Calculated properties

1. RbK2LuV2O8 (P-3m1): r2SCAN energy spacing of the two uppermost valence bands 0.00 eV
2. Ca4BiSbO (I4mm): r²SCAN+rVV10 energy spacing of the two uppermost valence bands 0.00 eV
3. NaMg4(AsO4)3 (I-42d): r2SCAN energy spacing of the two uppermost valence bands 0.00 eV
4. MgSnO3 (I4/mcm): r2SCAN energy spacing of the two uppermost valence bands 0.00 eV
5. LaYGa2O6 (Pmc2_1): r2SCAN energy spacing of the two uppermost valence bands 0.17 eV
6. Cs2NaSmF6 (Fm-3m): r2SCAN energy spacing of the two uppermost valence bands 0.00 eV
7. C12H16N2O6S2 (P21/c): r²SCAN+rVV10 energy spacing of the two uppermost valence bands 0.02 eV
8. C4H8Br2N4 (P21/c): r²SCAN+rVV10 energy spacing of the two uppermost valence bands 0.00 eV
9. Lu2Mo3O12 (P-42_1m): r2SCAN energy spacing of the two uppermost valence bands 0.00 eV
10. YBiV2O8 (I-4m2): r2SCAN energy spacing of the two uppermost valence bands 0.59 eV
11. CsLi2(OH)3 (P2_1/m): r2SCAN energy spacing of the two uppermost valence bands 0.00 eV
12. Zr6CI14 (Cmce): r²SCAN+rVV10 energy spacing of the two uppermost valence bands 0.04 eV